{"formula": "GaSe2", "sg": "P1, #1", "xc": "r2SCAN+rVV10", "elastic constant (C44) [GPa]": 29.4, "elastic constant (C55) [GPa]": 20.7, "elastic constant (C66) [GPa]": 16.4, "elastic constant (C14) [GPa]": -5.6, "elastic constant (C15) [GPa]": -4.2, "elastic constant (C16) [GPa]": -2.6}
{"formula": "GaIrRhV", "sg": "I-4m2, #119", "xc": "r²SCAN", "elastic constant (C11) [GPa]": 324, "elastic constant (C12) [GPa]": 201, "elastic constant (C13) [GPa]": 204, "elastic constant (C33) [GPa]": 358, "elastic constant (C44) [GPa]": 102, "elastic constant (C66) [GPa]": 164}
{"formula": "HfBa3F10", "sg": "Cmcm, #63", "xc": "r²SCAN", "elastic constant (C44) [GPa]": 29.0, "elastic constant (C55) [GPa]": 26.0, "elastic constant (C66) [GPa]": 30.0}
{"formula": "Al4Sr7Si9", "sg": "Fmm2, #42", "xc": "r²SCAN", "elastic constant (C44) [GPa]": 37.3, "elastic constant (C55) [GPa]": 29.5, "elastic constant (C66) [GPa]": 33.6}
{"formula": "Pt4HfMgSi2", "sg": "Amm2, #38", "xc": "r²SCAN", "elastic constant (C11) [GPa]": 412, "elastic constant (C12) [GPa]": 141, "elastic constant (C13) [GPa]": 106, "elastic constant (C22) [GPa]": 243, "elastic constant (C23) [GPa]": 178, "elastic constant (C33) [GPa]": 245}
{"formula": "beta-WLa2O6", "sg": "P2_12_12_1, #19", "xc": "r²SCAN", "elastic constant (C11) [GPa]": 226, "elastic constant (C12) [GPa]": 96.9, "elastic constant (C13) [GPa]": 98.8, "elastic constant (C22) [GPa]": 157, "elastic constant (C23) [GPa]": 96.8, "elastic constant (C33) [GPa]": 223}
{"formula": "antipovite (Cu5O10P2)", "xc": "r²SCAN", "elastic constant (C44) [GPa]": 61.5, "elastic constant (C55) [GPa]": 46.6, "elastic constant (C66) [GPa]": 52.7, "elastic constant (C14) [GPa]": 2.9, "elastic constant (C15) [GPa]": -22.3, "elastic constant (C16) [GPa]": -17.1}
{"formula": "CaPdAs2", "sg": "Cmcm", "xc": "r²SCAN", "elastic constant (C44) [GPa]": 13.8, "elastic constant (C55) [GPa]": 11.3, "elastic constant (C66) [GPa]": 30.0}
{"formula": "C12H10CoN4O6V2", "sg": "P-1, #2", "xc": "r2SCAN+rVV10", "elastic constant (C44) [GPa]": 14.5, "elastic constant (C55) [GPa]": 28.6, "elastic constant (C66) [GPa]": 10.5, "elastic constant (C14) [GPa]": -8.3, "elastic constant (C15) [GPa]": 11.4, "elastic constant (C16) [GPa]": -1.8}
{"formula": "Ti8Gd7O26", "sg": "P1, #1", "xc": "r2SCAN+U", "elastic constant (C24) [GPa]": -22.8, "elastic constant (C25) [GPa]": 6.2, "elastic constant (C26) [GPa]": -4.1, "elastic constant (C34) [GPa]": -17.7, "elastic constant (C35) [GPa]": 2.3, "elastic constant (C36) [GPa]": -0.7}
{"formula": "Pd2VMg", "sg": "P4/mmm, #123", "xc": "r²SCAN", "elastic constant (C11) [GPa]": 236, "elastic constant (C12) [GPa]": 36.3, "elastic constant (C13) [GPa]": 105, "elastic constant (C33) [GPa]": 181, "elastic constant (C44) [GPa]": 81.5, "elastic constant (C66) [GPa]": 39.4}
{"formula": "NaYbB4H16", "sg": "C2/c, #15", "xc": "r²SCAN", "elastic constant (C11) [GPa]": 20.0, "elastic constant (C12) [GPa]": 5.2, "elastic constant (C13) [GPa]": 5.2, "elastic constant (C22) [GPa]": 16.8, "elastic constant (C23) [GPa]": 2.2, "elastic constant (C33) [GPa]": 10.0}